tetragonal intermetallic Mg5Cu4Ag (P4/mmm) by r²SCAN -> CIE 1976 lightness 92, CIE a* -4, b* value 0.00, metric chroma C*ab 4
LiI(100)/Ag2SO4(001) heterostructure by r2SCAN+rVV10 with HSE06 band edges -> VBO (LiI − Ag2SO4) 0.40 eV, CBO (LiI − Ag2SO4) 2.20 eV